C$_{4}$TaV$_{3}$ (space group Pm-3m, no. 221) by MACE-MPA-0 (machine-learned potential) → cell volume 76.98 Å³, number of atoms in the cell 8
rock-salt columbium carbide by BEEF-vdW → cell volume 90.32 Å³, number of formula units Z 4